Simulation summary

| formula | space group | theory | remark | result |
|---|---|---|---|---|
| Zn2Al2S2Se3 | P-3m1, trigonal | PET-MAD-S 1.6+D3(BJ) (machine-learned potential) | - | cell volume V 187.9 Å³; number of formula units Z 1 |
| Rb4Pm3TmS8 | R-3m, rhombohedral | r2SCAN+rVV10 | - | cell volume V (hexagonal axes, Z = 3) 1342 Å³; volume per atom 27.96 Å³ |
| InBSb2 | P3m1, trigonal | r²SCAN | - | cell volume V (Z = 1) 104.1 Å³ |
| WMoS2Se2 | Cm | PBE+D3(BJ) | - | cell volume V 223.8 Å³; number of formula units Z 2; volume per atom 18.65 Å³ |
| AuCuSb | P213 | PET-MAD-S 1.6 (machine-learned potential) | - | cell volume V 232.4 Å³; number of formula units Z 4 |
| CSi11 | Pmm2 | GFN1-xTB (tight binding) | - | cell volume V 238.4 Å³; number of formula units Z 1 |
| WSSe | P-3m1, trigonal | PBE+D3(BJ) | - | cell volume V (6 atoms) 111.7 Å³ |
| Mn4Cu3Ga | P4/mmm, tetragonal | r²SCAN | - | cell volume V 107.1 Å³; number of atoms in the cell 8 |
| AgInBi | Imm2, orthorhombic | PBE+D3(BJ) | - | cell volume V (6 atoms) 146.2 Å³; volume per atom 24.37 Å³ |
| HfIr | P4/mmm | r²SCAN | - | cell volume V 34.53 Å³; number of formula units Z 1 |
| HfZrTi2S8 | Cmm2 | GFN1-xTB (tight binding) | - | cell volume V 488.4 Å³; number of formula units Z 2 |
| Ga4Al4NAs7 | R3m, rhombohedral | PBE0 | - | cell volume V (hexagonal axes) 1025 Å³; number of formula units Z 3 |
| Ba18Bi11O44(PO4) | P1 | r²SCAN | - | cell volume V (Z = 1) 1393 Å³ |
| L12 MgPt3 | - | r²SCAN | - | cell volume V 60.64 Å³; number of formula units Z 1 |
| ilmenite CdSnO3 | - | r2SCAN+D3(BJ) | - | cell volume V (hexagonal axes, 30 atoms) 386.4 Å³ |
| Li3Ga6N7 | R-3m, rhombohedral | HSE | - | cell volume V (hexagonal axes) 502.1 Å³; number of atoms in the cell 48 |
| Mg2SnGeO6 | R3 | SevenNet-0 (machine-learned potential) | - | cell volume V (hexagonal axes, 30 atoms) 327.0 Å³ |
| Ti2Co2NiAl | P2/m, monoclinic | SevenNet-l3i5 (machine-learned potential) | doubtful: it relaxed to a cell whose proportions differ from the given one's by over 8% | cell volume V 76.00 Å³; number of atoms in the cell 6; volume per atom 12.67 Å³ |
| Mg2Ge3O8 | C2/m, monoclinic | r²SCAN | - | cell volume V (Z = 2) 268.8 Å³; volume per atom 10.34 Å³ |
| SrZn2As2 | P4/nmm, tetragonal | PET-OMat-S (machine-learned potential) | - | cell volume V (10 atoms) 219.2 Å³ |
| Ag6STeCl2 | C2 | GGA-PBE | - | cell volume V 492.8 Å³; number of formula units Z 2 |
| NbPt3 | P4/mmm, tetragonal | PET-OMAD-S (machine-learned potential) | - | cell volume V (Z = 1) 61.72 Å³; volume per atom 15.43 Å³ |
| Sr4CoNi3B4N4 | P-42m, tetragonal | r²SCAN | - | cell volume V 209.1 Å³; number of atoms in the cell 16 |
| CoNi2Cu | I-4m2, tetragonal | GGA-PBEsol | - | cell volume V (8 atoms) 84.87 Å³ |